Computed values

rhombohedral Au4 Ca1 Ga1 Mg2 (space group R-3m) / r2SCAN / energy above hull: 115 meV/atom / cohesive energy: 3.29 eV/atom / states at Fermi level: 0.33 per eV per atom / unenhanced Sommerfeld coefficient: 6.16 mJ/(mol K²) / density: 10.1 g/cm³ / formation energy with spin-orbit coupling: -0.536 eV/atom
hexagonal Au1 In3 Y8 (space group P63mc) / r2SCAN / energy above hull: 3 meV/atom / cohesive energy: 4.18 eV/atom / states at Fermi level: 0.76 per eV per atom / unenhanced Sommerfeld coefficient: 21.5 mJ/(mol K²) / density: 6.16 g/cm³ / formation energy with spin-orbit coupling: -0.556 eV/atom
trigonal Be3 Pd1 Pt2 (space group P-3m1) / r2SCAN / energy above hull: 2 meV/atom / cohesive energy: 5.19 eV/atom / states at Fermi level: 0.41 per eV per atom / unenhanced Sommerfeld coefficient: 5.82 mJ/(mol K²) / density: 12.86 g/cm³ / formation energy with spin-orbit coupling: -0.699 eV/atom
CaAgZn11 (space group C2/m) / r2SCAN / energy above hull: 57 meV/atom / cohesive energy: 1.76 eV/atom / states at Fermi level: 0.34 per eV per atom / unenhanced Sommerfeld coefficient: 10.4 mJ/(mol K²) / density: 7.04 g/cm³
tetragonal La2 N1 Te1 (space group P4/nmm) / r2SCAN+rVV10 / energy above hull: 0.0 meV/atom / cohesive energy: 5.70 eV/atom / states at Fermi level: 0.45 per eV per atom / unenhanced Sommerfeld coefficient: 4.28 mJ/(mol K²) / density: 6.61 g/cm³ / formation energy with spin-orbit coupling: -1.753 eV/atom
orthorhombic Ca3 Ni6 Sn5 (space group Immm) / r2SCAN / energy above hull: 9 meV/atom / cohesive energy: 4.01 eV/atom / states at Fermi level: 0.60 per eV per atom / unenhanced Sommerfeld coefficient: 19.9 mJ/(mol K²) / density: 6.77 g/cm³ / formation energy with spin-orbit coupling: -0.404 eV/atom
tetragonal Bi2 Ni1 Sc4 (space group I4/mcm) / r2SCAN / energy above hull: 18 meV/atom / cohesive energy: 4.26 eV/atom / states at Fermi level: 0.18 per eV per atom / unenhanced Sommerfeld coefficient: 2.94 mJ/(mol K²) / density: 6.60 g/cm³ / formation energy with spin-orbit coupling: -0.620 eV/atom
tetragonal Fe1 Mo2 Ni1 (space group P4/mmm) / r2SCAN / energy above hull: 197 meV/atom / cohesive energy: 5.00 eV/atom / states at Fermi level: 0.71 per eV per atom / unenhanced Sommerfeld coefficient: 6.72 mJ/(mol K²) / density: 9.62 g/cm³